YVOSe2 (C2/m) | r²SCAN | mean phonon frequency (Y) 147 cm-1 | mean phonon frequency (V) 215 cm-1 | mean phonon frequency (O) 398 cm-1 | mean phonon frequency (Se) 149 cm-1
Cu4Zr7S16 (R3m), Sm on Cu's site, site 3a at 0 0 0.29, in the growth that favours it most | r²SCAN with HSE06 band edges (remark: further charges may be stable) | formation energy with Fermi level in mid gap -0.73 eV
L10 TiGa | GGA-PBEsol | density of states within about 0.2 eV of the Fermi level 0.705 states/eV per atom | mean Fermi velocity 4.191 10⁵ m/s
Sr3Si2B6O16 (No. 2) | r²SCAN shifted to the HSE06 gap | refractive index at 589 nm (at 10° from b) 1.65 | refractive index at 589 nm (at 30° from c) 1.67 | refractive index at 589 nm (at 15° from a) 1.67
HfSnSi2O7 (No. 5), CB electrons | r²SCAN+SOC | highest power factor over relaxation time (300 K) 5.9 ×10¹⁰ W/(m K² s) | highest power factor over relaxation time (600 K) 16 ×10¹⁰ W/(m K² s) | highest power factor over relaxation time (900 K) 25 ×10¹⁰ W/(m K² s)
KPrO2 (R-3m), electrons | r²SCAN+SOC | Seebeck coefficient at 900 K (doping 1e+18 per cm³) -696 μV/K | Seebeck coefficient at 900 K (doping 1e+19 per cm³) -498 μV/K | Seebeck coefficient at 900 K (doping 1e+20 per cm³) -302 μV/K | Seebeck coefficient at 900 K (doping 1e+21 per cm³) -128 μV/K
pyrochlore Y2Ge2O7 (No. 227) | r²SCAN | electronic permittivity 4.08 | ionic permittivity 12.6 | refractive index 2.02 | birefringence 0.000 | reflectance below the gap 0.114 | electronic polarisability 14.7 Å³ per formula unit; vs experiment: Y2Ge2O7 (P41212): refractive index = 1.84
Pb(NH3)2Br2 (C2/m) | r²SCAN shifted to the HSE06 gap+SOC | refractive index at long wavelengths 1.87 | electronic permittivity 3.49 | refractive index at 589 nm 1.94 | birefringence at long wavelengths 0.203 | birefringence at 589 nm 0.250 | Abbe number 15
Sc6Ru5Ir (Immm) | r²SCAN | mean Bader basin volume (Sc) 9.9 Å³ | mean Bader basin volume (Ru) 22.3 Å³ | mean Bader basin volume (Ir) 24.8 Å³
C14H11CsO4 (C2/c) | r²SCAN+rVV10 | nearest neighbours (H–C) 1.08 Å | nearest neighbours (H–O) 1.21 Å | nearest neighbours (C–O) 1.24 Å | nearest neighbours (C–C) 1.39 Å | nearest neighbours (Cs–O) 3.04 Å
BeCN2 (No. 122), at a pressure of 12 GPa | GGA-PBEsol | volume 8.3 Å³ per atom
PrAu3Al7 (R-3c) | r²SCAN | states at the Fermi level per eV per atom of its element (Pr 5d) 0.30 | states at the Fermi level per eV per atom of its element (Au 5d) 0.037 | states at the Fermi level per eV per atom of its element (Al 3p) 0.16
C6H4FeN3O4S (P-1) | r²SCAN+rVV10 | bulk over shear modulus 2.50 | longitudinal sound speed 3.08 km/s | transverse sound speed 1.57 km/s | mean sound speed 1.76 km/s | Debye temperature 231 K | minimum lattice thermal conductivity 0.67 W/(m K)
Cs2Se2 (No. 71) | r²SCAN+rVV10 | formation energy -1.14 eV per atom
MoBi2S (No. 12) | r²SCAN+rVV10 | states at the Fermi level per eV per atom of its element (Mo 4d) 0.44 | states at the Fermi level per eV per atom of its element (Bi 6s) 0.026 | states at the Fermi level per eV per atom of its element (Bi 6p) 0.22 | states at the Fermi level per eV per atom of its element (S 3p) 0.053
In2SnO5 (No. 63), Pb at the In position, 1 out of 8 | HSE06 | calculated widest gap near the Fermi level 1.905 eV | calculated gap between filled and empty levels 0.000 eV